DFT results

Calculations on Y3Pd2 in #127 with r2SCAN meta-GGA yield an interband ε2 (0.5 eV) of 98, an interband ε2 (0.75 eV) of 53, an interband ε2 (1 eV) of 36, an interband ε2 (1.25 eV) of 28, an interband ε2 (1.5 eV) of 24 and an interband ε2 (2 eV) of 15.
Calculations on the WSi2N4 monolayer/Pt (100) interface with r²SCAN+rVV10 yield a unrelaxed work of separation of 0.576 J/m², a spacing of 2.98 Å, a work function of the contact of 5.79 eV and a change of vacuum level on adding the sheet of -1.06 eV.
With r²SCAN+U, we obtain for KCoRhF6 in #149 a quadrupole coupling size (Co) of 98.3 MHz, a highest NQR line (Co) of 21.1 MHz, a field gradient Vzz (Rh) of -2.07 ×10²¹ V/m², a field gradient's asymmetry (Rh) of 0.00, a field gradient Vzz (F) of 12.7 ×10²¹ V/m² and a field gradient's asymmetry (F) of 0.65.
Calculations on LiBNH5 in Pbca with r²SCAN with spin–orbit coupling yield a valence spin splitting of 0.00 meV, a valence spin splitting coefficient α of 0.00 eV Å, a conduction spin splitting of 0.00 meV and a conduction spin splitting coefficient α of 0.00 eV Å.
Calculations on ordered ZrCuSn0.5Si0.5As in #115 with r2SCAN meta-GGA yield a mean interband ε2 from 800 to 2500 nm of 29.
Calculations on MgHfMoO6 in P42nm with r2SCAN meta-GGA yield an elastic constant (C11) of 231 GPa, an elastic constant (C12) of 152 GPa, an elastic constant (C13) of 113 GPa, an elastic constant (C33) of 383 GPa, an elastic constant (C44) of 82.3 GPa and an elastic constant (C66) of 175 GPa.
Calculations on ScAlN2 in Pmc21 (-0.75% uniaxial strain along [010]) with GGA-PBEsol yield a volume of 12 Å³/atom.
Calculations on LaPd10Pt2 in Fmmm with r2SCAN meta-GGA yield a unscreened plasma energy of free electrons of 3.40 eV, a least unscreened plasma energy over polarisations of 2.89 eV, a lowest plasmon of 8.38 eV, a plasmonic quality −ε1/ε2 at 633 nm of 0.35, a sunlight absorbed by an opaque piece of 33 % and a daylight through a 10 nm film of 23 %.
Calculations on Ba3Ge6O9N4 in #143 with r2SCAN meta-GGA yield a gap slope with pressure of 56.5 meV/GPa, a calculated gap slope with log volume of -4.15 eV, a calculated least direct gap slope with log volume of -4.17 eV and a hydrostatic bulk modulus of 73.5 GPa.
With r2SCAN meta-GGA, we obtain for Sc5Ge3 in #193 a lattice constant a of 7.944 Å and a lattice constant c of 5.908 Å. Experiment gives it a = 7.94, c = 5.88 Å (hexagonal).
With PET-OMat-S (machine-learned potential), we obtain for ordered LaAg3Al0.5Ga1.5 in #187 (remark: without LO-TO splitting) a highest zone-center phonon of 262 cm-1.
Calculations on TaCo in Cmcm with HSE06 hybrid DFT yield a density of states within about 0.2 eV of the Fermi level of 0.231 states/eV per atom and a mean Fermi velocity of 3.516 10⁵ m/s.
Calculations on Bi5S7 in #12 with r²SCAN+rVV10 yield a shear modulus of 15 GPa and a Young's modulus of 40 GPa.
With r2SCAN meta-GGA, we obtain for Na2CeYS4 in #10 an other spins edge below the valence band top of 2.07 eV and an other spins edge above the conduction band bottom of 0.09 eV.
With r²SCAN+rVV10 with HSE06 band edges, we obtain for cubic InSb (110) with a rhombohedral BaTiO3 (11-20) overlayer a valence offset (film less substrate) of -3.14 eV and a conduction offset (film less substrate) of 0.44 eV.
Calculations on BaPd3As2 in #12 with r2SCAN meta-GGA yield a mean Bader charge (Ba) of 1.28 e, a mean Bader charge (Pd) of -0.20 e and a mean Bader charge (As) of -0.34 e.